{"compound": "cubic perovskite CsPbCl₃", "method": "GGA-PBEsol", "unit cell volume [Å³]": 177.8, "number of formula units Z": 1, "volume per atom [Å³]": 35.56}